formula & space group & method & remark & result \\
\hline
LiSr₂Mn₃O₆ & Fmmm & r2SCAN meta-GGA & another spin order may be lower & magnetic moment 10.00 μB/formula unit \\
Ir₅Pt₃Ni₂ & Cm & SOGGA & another spin order may be lower & M_tot per f.u. 0.52 μ_B \\
Ni₃₄Re₃O₄₀ & I4/mmm & r2SCAN+U & - & magnetic moment 3.00 μB/formula unit \\
LaInF₆ & P2₁/m & r2SCAN+rVV10 & - & magnetic moment per formula unit 0.00 μB \\
Fe2PdPt3 & Fddd & r2SCAN meta-GGA & - & total magnetic moment 7.89 μB per formula unit \\
L10 NiFe & P4/mmm & DFT (PBEsol) & - & magnetic moment 3.14 μB per formula unit \\
FeSi & P63/mmc & DFT (PBE) & doubtful; another spin order may be lower & net moment 0.83 μB/formula unit \\
Ca₈CrGe₇O₂₄ & P1̄ & r2SCANh & the magnetic order is undecided & net moment per formula unit 2.0 μB \\
CaLaO2 & R-3m & r2SCAN meta-GGA & - & total spin moment 0.00 μB per formula unit \\
iron arsenide & P6₃/mmc & SCAN & not the ground state & net magnetic moment 1.83 μB per formula unit \\
CaPtZn & Pnma & r2SCAN+rVV10 & - & net magnetic moment 0.00 μB/formula unit \\
CsFeInF₆ & Imma & r2SCAN meta-GGA & - & total magnetic moment 0.00 μB per formula unit \\